monoclinic C₅H₄ClIN₄O [P2₁/c] | r2SCAN+rVV10 | zz component of the O electric-field-gradient tensor in its principal axis system: -14.3 ×10²¹ V/m² | (Vxx − Vyy)/Vzz at the O site: 0.81 | magnitude of the O quadrupole coupling constant: 8.83 MHz | frequency of the uppermost O NQR line: 2.41 MHz | zz component of the I electric-field-gradient tensor in its principal axis system: 114 ×10²¹ V/m² | (Vxx − Vyy)/Vzz at the I site: 0.16
MgV2O6 [C2/m] | DFT-r2SCAN | zz component of the Mg electric-field-gradient tensor in its principal axis system: -1.78 ×10²¹ V/m² | (Vxx − Vyy)/Vzz at the Mg site: 0.87 | magnitude of the Mg quadrupole coupling constant: 8.58 MHz | frequency of the uppermost Mg NQR line: 2.32 MHz | zz component of the V electric-field-gradient tensor in its principal axis system: -2.28 ×10²¹ V/m² | (Vxx − Vyy)/Vzz at the V site: 0.75
monoclinic CoSi [C2/m] | DFT-r2SCAN | zz component of the Co electric-field-gradient tensor in its principal axis system: 1.15 ×10²¹ V/m² | (Vxx − Vyy)/Vzz at the Co site: 0.70 | magnitude of the Co quadrupole coupling constant: 11.7 MHz | frequency of the uppermost Co NQR line: 2.38 MHz | zz component of the Si electric-field-gradient tensor in its principal axis system: -2.71 ×10²¹ V/m² | (Vxx − Vyy)/Vzz at the Si site: 0.17
tetragonal La₂Sc₂CBi₂ [I4/mmm] | r2SCAN+rVV10 | zz component of the La electric-field-gradient tensor in its principal axis system: -8.32 ×10²¹ V/m² | (Vxx − Vyy)/Vzz at the La site: 0.00 | magnitude of the La quadrupole coupling constant: 41.5 MHz | frequency of the uppermost La NQR line: 8.88 MHz | zz component of the Sc electric-field-gradient tensor in its principal axis system: -10.4 ×10²¹ V/m² | (Vxx − Vyy)/Vzz at the Sc site: 0.12
hexagonal LaAgIn [P6̄m2] | DFT-r2SCAN | zz component of the La electric-field-gradient tensor in its principal axis system: -0.65 ×10²¹ V/m² | (Vxx − Vyy)/Vzz at the La site: 0.00 | magnitude of the La quadrupole coupling constant: 3.22 MHz | frequency of the uppermost La NQR line: 0.689 MHz | zz component of the Ag electric-field-gradient tensor in its principal axis system: 18.2 ×10²¹ V/m² | (Vxx − Vyy)/Vzz at the Ag site: 0.00
monoclinic Ba₄GdPt₃O₁₂ [C2/m] | DFT-r2SCAN | zz component of the Gd electric-field-gradient tensor in its principal axis system: -4.01 ×10²¹ V/m² | (Vxx − Vyy)/Vzz at the Gd site: 0.16 | magnitude of the Gd quadrupole coupling constant: 123 MHz | frequency of the uppermost Gd NQR line: 61.8 MHz
orthorhombic RbPbGaSe₃ [Cmcm] | r2SCAN+rVV10 | zz component of the Rb electric-field-gradient tensor in its principal axis system: 0.77 ×10²¹ V/m² | (Vxx − Vyy)/Vzz at the Rb site: 0.82 | magnitude of the Rb quadrupole coupling constant: 2.48 MHz | frequency of the uppermost Rb NQR line: 1.37 MHz | zz component of the Pb electric-field-gradient tensor in its principal axis system: 12.8 ×10²¹ V/m² | (Vxx − Vyy)/Vzz at the Pb site: 0.08
orthorhombic Pt₆Cu₅B [Immm] | DFT-r2SCAN | zz component of the B electric-field-gradient tensor in its principal axis system: 0.76 ×10²¹ V/m² | (Vxx − Vyy)/Vzz at the B site: 0.37 | magnitude of the B quadrupole coupling constant: 0.751 MHz | frequency of the uppermost B NQR line: 0.384 MHz
monoclinic Ag₂Ni₂SbO₆ [C2/m] | r2SCAN+U | zz component of the Ag electric-field-gradient tensor in its principal axis system: -17.6 ×10²¹ V/m² | (Vxx − Vyy)/Vzz at the Ag site: 0.08 | zz component of the Ni electric-field-gradient tensor in its principal axis system: 0.41 ×10²¹ V/m² | (Vxx − Vyy)/Vzz at the Ni site: 0.41 | magnitude of the Ni quadrupole coupling constant: 1.60 MHz | frequency of the uppermost Ni NQR line: 0.821 MHz
orthorhombic Ca₅Ga₂As₆ [Pbam] | DFT-r2SCAN | zz component of the Ga electric-field-gradient tensor in its principal axis system: 6.23 ×10²¹ V/m² | (Vxx − Vyy)/Vzz at the Ga site: 0.05 | magnitude of the Ga quadrupole coupling constant: 25.8 MHz | frequency of the uppermost Ga NQR line: 12.9 MHz
orthorhombic Y₃RhPt₂InSn₂ [Amm2] | DFT-r2SCAN | zz component of the Sn electric-field-gradient tensor in its principal axis system: -3.00 ×10²¹ V/m²
orthorhombic MnTaO₅ [Pnma] | r2SCAN+U | zz component of the Mn electric-field-gradient tensor in its principal axis system: 0.96 ×10²¹ V/m² | (Vxx − Vyy)/Vzz at the Mn site: 0.16 | magnitude of the Mn quadrupole coupling constant: 7.65 MHz | frequency of the uppermost Mn NQR line: 2.28 MHz | zz component of the Ta electric-field-gradient tensor in its principal axis system: 3.98 ×10²¹ V/m² | (Vxx − Vyy)/Vzz at the Ta site: 0.82
cubic NaCu₃TiS₄ [P4̄3m] | DFT-r2SCAN | zz component of the S electric-field-gradient tensor in its principal axis system: -5.24 ×10²¹ V/m² | (Vxx − Vyy)/Vzz at the S site: 0.00 | magnitude of the S quadrupole coupling constant: 8.80 MHz | frequency of the uppermost S NQR line: 4.40 MHz
tetragonal MnPaGe₂O₈ [I4̄m2] | r2SCAN+U | zz component of the Mn electric-field-gradient tensor in its principal axis system: -5.86 ×10²¹ V/m² | (Vxx − Vyy)/Vzz at the Mn site: 0.00 | magnitude of the Mn quadrupole coupling constant: 46.7 MHz | frequency of the uppermost Mn NQR line: 14.0 MHz
Ag8TiSe6 [Pmn21] | DFT-r2SCAN | zz component of the Ti electric-field-gradient tensor in its principal axis system: 2.13 ×10²¹ V/m² | (Vxx − Vyy)/Vzz at the Ti site: 0.25 | magnitude of the Ti quadrupole coupling constant: 12.7 MHz | frequency of the uppermost Ti NQR line: 2.70 MHz
rhombohedral YNiO₃ [R3̄c] | r2SCAN+U | zz component of the Y electric-field-gradient tensor in its principal axis system: 10.1 ×10²¹ V/m² | (Vxx − Vyy)/Vzz at the Y site: 0.00 | zz component of the Ni electric-field-gradient tensor in its principal axis system: -0.76 ×10²¹ V/m² | (Vxx − Vyy)/Vzz at the Ni site: 0.00 | magnitude of the Ni quadrupole coupling constant: 2.97 MHz | frequency of the uppermost Ni NQR line: 1.49 MHz
tetragonal Mg₂PdAu [P4/mmm] | DFT-r2SCAN | zz component of the Mg electric-field-gradient tensor in its principal axis system: -0.23 ×10²¹ V/m² | (Vxx − Vyy)/Vzz at the Mg site: 0.63 | magnitude of the Mg quadrupole coupling constant: 1.11 MHz | frequency of the uppermost Mg NQR line: 0.313 MHz | zz component of the Pd electric-field-gradient tensor in its principal axis system: -1.44 ×10²¹ V/m² | (Vxx − Vyy)/Vzz at the Pd site: 0.00
orthorhombic Ba₄Cu₃In [Pmm2] | DFT-r2SCAN | zz component of the In electric-field-gradient tensor in its principal axis system: 4.91 ×10²¹ V/m² | (Vxx − Vyy)/Vzz at the In site: 0.51 | magnitude of the In quadrupole coupling constant: 91.6 MHz | frequency of the uppermost In NQR line: 14.9 MHz
monoclinic Mg₅Rh₂Zn₅ [C2/m] | DFT-r2SCAN | zz component of the Rh electric-field-gradient tensor in its principal axis system: -4.59 ×10²¹ V/m² | (Vxx − Vyy)/Vzz at the Rh site: 0.11
orthorhombic LaMgZn₁₀ [Pmmm] | DFT-r2SCAN | zz component of the La electric-field-gradient tensor in its principal axis system: -2.13 ×10²¹ V/m² | (Vxx − Vyy)/Vzz at the La site: 0.23 | magnitude of the La quadrupole coupling constant: 10.6 MHz | frequency of the uppermost La NQR line: 2.27 MHz | zz component of the Mg electric-field-gradient tensor in its principal axis system: 1.20 ×10²¹ V/m² | (Vxx − Vyy)/Vzz at the Mg site: 0.23
monoclinic Mg₂SbH [P2₁/m] | DFT-r2SCAN | zz component of the Sb electric-field-gradient tensor in its principal axis system: -1.14 ×10²¹ V/m² | (Vxx − Vyy)/Vzz at the Sb site: 0.91 | magnitude of the Sb quadrupole coupling constant: 14.9 MHz | frequency of the uppermost Sb NQR line: 4.00 MHz | zz component of the H electric-field-gradient tensor in its principal axis system: 0.86 ×10²¹ V/m² | (Vxx − Vyy)/Vzz at the H site: 0.20
KCuHgCl5 [C2/c] | r2SCAN+U+rVV10 | zz component of the K electric-field-gradient tensor in its principal axis system: 1.20 ×10²¹ V/m² | (Vxx − Vyy)/Vzz at the K site: 0.23 | magnitude of the K quadrupole coupling constant: 1.74 MHz | frequency of the uppermost K NQR line: 0.880 MHz | zz component of the Cu electric-field-gradient tensor in its principal axis system: -17.8 ×10²¹ V/m² | (Vxx − Vyy)/Vzz at the Cu site: 0.02
orthorhombic GaSI [Pca2₁] | r2SCAN+rVV10 | zz component of the Ga electric-field-gradient tensor in its principal axis system: -4.23 ×10²¹ V/m² | (Vxx − Vyy)/Vzz at the Ga site: 0.03 | magnitude of the Ga quadrupole coupling constant: 17.5 MHz | frequency of the uppermost Ga NQR line: 8.74 MHz | zz component of the S electric-field-gradient tensor in its principal axis system: -10.3 ×10²¹ V/m² | (Vxx − Vyy)/Vzz at the S site: 0.15
triclinic XeTe₄O₄F₂₀ [P1̄] | r2SCAN+rVV10 | zz component of the Xe electric-field-gradient tensor in its principal axis system: -220 ×10²¹ V/m² | (Vxx − Vyy)/Vzz at the Xe site: 0.02 | magnitude of the Xe quadrupole coupling constant: 606 MHz | frequency of the uppermost Xe NQR line: 303 MHz
orthorhombic Mn₂RhCu [Pmm2] | DFT-r2SCAN | zz component of the Rh electric-field-gradient tensor in its principal axis system: -4.19 ×10²¹ V/m² | (Vxx − Vyy)/Vzz at the Rh site: 0.05 | zz component of the Cu electric-field-gradient tensor in its principal axis system: 1.17 ×10²¹ V/m² | (Vxx − Vyy)/Vzz at the Cu site: 0.62 | magnitude of the Cu quadrupole coupling constant: 6.21 MHz | frequency of the uppermost Cu NQR line: 3.30 MHz
NiTi2S4 [C2/m] | DFT-r2SCAN | zz component of the Ni electric-field-gradient tensor in its principal axis system: -2.21 ×10²¹ V/m² | (Vxx − Vyy)/Vzz at the Ni site: 0.96 | magnitude of the Ni quadrupole coupling constant: 8.64 MHz | frequency of the uppermost Ni NQR line: 4.94 MHz | zz component of the Ti electric-field-gradient tensor in its principal axis system: -1.32 ×10²¹ V/m² | (Vxx − Vyy)/Vzz at the Ti site: 0.54
monoclinic Y₆AsN₂S₂ [C2/m] | DFT-r2SCAN | zz component of the As electric-field-gradient tensor in its principal axis system: 4.87 ×10²¹ V/m² | (Vxx − Vyy)/Vzz at the As site: 0.67 | magnitude of the As quadrupole coupling constant: 36.6 MHz | frequency of the uppermost As NQR line: 19.6 MHz | zz component of the N electric-field-gradient tensor in its principal axis system: -0.60 ×10²¹ V/m² | (Vxx − Vyy)/Vzz at the N site: 0.26
YPdZn4 [Cmcm] | DFT-r2SCAN | zz component of the Y electric-field-gradient tensor in its principal axis system: -5.86 ×10²¹ V/m² | (Vxx − Vyy)/Vzz at the Y site: 0.90 | zz component of the Pd electric-field-gradient tensor in its principal axis system: -6.32 ×10²¹ V/m² | (Vxx − Vyy)/Vzz at the Pd site: 0.19 | magnitude of the Pd quadrupole coupling constant: 101 MHz | frequency of the uppermost Pd NQR line: 30.1 MHz
monoclinic K₂LaNpTe₄ [P2/m] | r2SCAN+rVV10 | zz component of the La electric-field-gradient tensor in its principal axis system: 1.85 ×10²¹ V/m² | (Vxx − Vyy)/Vzz at the La site: 0.19 | magnitude of the La quadrupole coupling constant: 9.21 MHz | frequency of the uppermost La NQR line: 1.97 MHz
tetragonal La₂Bi [I4/mmm] | r2SCAN+rVV10 | zz component of the Bi electric-field-gradient tensor in its principal axis system: 4.34 ×10²¹ V/m² | (Vxx − Vyy)/Vzz at the Bi site: 0.00 | magnitude of the Bi quadrupole coupling constant: 44.3 MHz | frequency of the uppermost Bi NQR line: 7.38 MHz
NaInI2 [R3m] | r2SCAN+rVV10 | zz component of the Na electric-field-gradient tensor in its principal axis system: 0.012 ×10²¹ V/m² | (Vxx − Vyy)/Vzz at the Na site: 0.00 | magnitude of the Na quadrupole coupling constant: 0.030 MHz | frequency of the uppermost Na NQR line: 0.015 MHz | zz component of the In electric-field-gradient tensor in its principal axis system: -2.44 ×10²¹ V/m² | (Vxx − Vyy)/Vzz at the In site: 0.00
cubic LiCo₅S₈ [F4̄3m] | DFT-r2SCAN | zz component of the Li electric-field-gradient tensor in its principal axis system: 0.00 ×10²¹ V/m²